Simulation summary

HSE06 gives Gd substituting for Nb in Nb3S4 (space group P63/m) (1 in 12) a ΔE_sub of -0.90 eV.
r2SCAN+rVV10 with HSE06 band edges predicts that P21/m TiS3(001) on I-43d Bi4Ge3O12(100) has a valence band offset of the film with respect to the substrate of 2.47 eV.
r²SCAN predicts that monoclinic Sr₃Cu₂Si₄ (space group C2/m) has a CIELAB lightness L* of 68, an a* coordinate in CIELAB color space of 1, a CIELAB yellow-blue coordinate b* of 4 and a chroma in the CIE L*a*b* colour space of 4.
HSE06 predicts that Na2TlFeF6 (space group R3) has a maximum absolute local magnetic moment on Fe (atomic-sphere integration) of 4.11 μB.
r²SCAN predicts that Pb2ZrTiO6 (space group P4mm) has a crystal density of 7.82 g cm⁻³, a formation energy ΔE_cp relative to the most competing phases of 21 meV atom⁻¹ and a cohesive energy (E_coh) of 5.93 eV per atom.
r²SCAN predicts that rhombohedral CuHPO₄ (space group R3̄) has a u_rms of O along c at 298 K of 0.100 Å and an O RMS displacement ⊥ c at 298 K of 0.103 Å.
HSE03 gives hexagonal Ba₃Mg₃In₂Ga (space group P6̄2m) (+2% isotropic strain within the (112̄0) plane) an average DOS within approximately ±0.2 eV of the Fermi level of 0.831 states/eV per atom, a strain energy of 3.264 meV atom⁻¹ and a ⟨σ_∥⟩ (tension positive) of 0.824 GPa.
r2SCAN+rVV10 gives CuAu(101) bonded to Co-terminated CoSi(111) a work of separation of 2.49 J/m^2, an adhesion work (no more than twice the surface energy of the metal) of 2.49 J/m^2, a Young–Dupré contact angle of 39 deg and an interfacial spacing d of 1.60 Å.
r²SCAN predicts that orthorhombic Nb₂RuIrO₈ (space group Imm2) (biaxially strained by +1.5% in the (001) plane, cell otherwise fixed) has a magnetization M of 0.08 Bohr magnetons per atom.
r2SCAN with spin–orbit coupling gives conduction electrons in antiperovskite Sc₃PbB (remark: The undoped crystal's own electrons and holes change the coefficient by 10 μV/K or more up to 10²¹ per cm³ at 300 K, up to 10²¹ at 600 K and up to 10²¹ at 900 K, and the second set's often at heavier doping and lower temperature too. Those values, of which some even have their sign reversed, hang on the overlap, and on giving electrons and holes the same relaxation time. r2SCAN can close a real gap. HSE06 gives these bands no gap) a maximum S²σ/τ at 300 K of 3.0 ×10¹⁰ W/(m K² s), a maximum S²σ/τ at 600 K of 2.8 ×10¹⁰ W/(m K² s) and a maximum S²σ/τ at 900 K of 1.7 ×10¹⁰ W/(m K² s).
r²SCAN predicts that SrCu3Ga (space group Imma) has a free-carrier plasma energy without interband screening of 3.53 eV, a lowest bare plasma energy over all polarisations of 3.23 eV, a lowest plasmon excitation energy of 11.53 eV, a plasmonic quality factor −ε_1/ε_2 at 633 nm of 1.1, an absorptance averaged over the solar spectrum in the opaque limit of 31 % and a VLT (10 nm film) of 38 %.
r²SCAN gives triclinic BaGaB₄O₈(OH)·H₂O (space group P1̄) an electric field gradient V_zz at Ba of 6.19 ×10²¹ V/m², a Ba-site field-gradient asymmetry parameter of 0.52, a Ba NQCC (absolute value) of 35.3 MHz, a highest NQR transition frequency for Ba of 18.5 MHz, an electric field gradient V_zz at Ga of -2.21 ×10²¹ V/m² and a Ga-site field-gradient asymmetry parameter of 0.41.
PBEsol gives rhombohedral CsHgN₃O₆ (space group R3) (-4.5% isotropic strain within the (0001) plane) (remark: doubtful: two programs disagree under PBEsol) an electron band mass of 0.41 m_e.
r2SCAN+DMFT at 600 K with a fixed double counting gives Ti3Ta3Mn6Ge5Si (space group Amm2) (double counting: fixed, bands: r2scan, kelvin: 600) a relative DMFT spectral weight of the magnetic ions at the poorer gap edge (taken as 0 for no gap or a gap set by a wide band) of 0.00 %.
HSE06 gives orthorhombic Cs₅IBr₄ (space group Immm) a computed direct band gap of 5.04 eV, a computed E_g (with SOC) of 4.77 eV and a computed direct gap E_g,dir with spin-orbit coupling included of 4.77 eV.
HSE06 gives Sn2Mo2SSe7 (space group P3m1) (on the lattice of Ti2Mo2SSe7) a computed E_g of 0.00 eV.